Calculated properties

Calculations on LuSeBr (Pmmn) with optB86b-vdW yield a net magnetic moment per formula unit of 0.00 μB.
With DFT-PBEsol, we obtain for CoPd3S4 (P42/m, No. 84) a magnetic moment per formula unit of 1.00 μB.
Calculations on Tl3NbS4 (I-43m, No. 217) with HSEsol yield a magnetic moment of 0.00 μB/formula unit.
Calculations on LaSi2 (P6/mmm) with DFT-r2SCAN yield a magnetic moment of 0.00 μB per formula unit.
Calculations on RhCo4 (I4/m, No. 87) with DFT-PBEsol yield a net magnetic moment of 7.46 μB per formula unit.
Calculations on ZrNi3Ge2 (C2/m, No. 12) with r2SCAN+rVV10 (remark: the magnetic order is undecided) yield a total magnetic moment of 0.00 μB per formula unit.
With DFT (LDA), we obtain for CrTiNbN3 (I4mm, No. 107) (remark: not the ground state) a magnetic moment per formula unit of 1.83 μB.
With DFT-r2SCAN, we obtain for Ga2HfO3 (C2/m, No. 12) a net magnetic moment of 0.00 μB/formula unit.
With DFT-r2SCAN, we obtain for MoIr (Pmma, No. 51) a total magnetic moment of 0.00 μB per formula unit.
Calculations on BaYCoMnO5 (Cm, No. 8) with r2SCAN+U yield a total spin moment of 1.54 μB per formula unit.
Calculations on BaSrCuO3 (Pmmn, No. 59) with vdW-DF2 (remark: doubtful) yield a net magnetic moment per formula unit of 0.00 μB.
Calculations on Fe2CoGa (F-43m) with optB88-vdW yield a net moment of 5.13 μB/formula unit.